{"compound": "orthorhombic BiRu₂O₇", "space_group": "No. 24", "method": "DFT-r2SCAN", "magnetization M [μ_B/atom]": 0.0}